DFT results

tetragonal Ga8P2As4BiSb (No. 121) was studied in PBEsol, where its energy of mixing ΔE_mix (reference states: Ga4PAs2Sb and Ga4PAs2Bi, both in space group P-4m2) equals 0.897 meV per atom.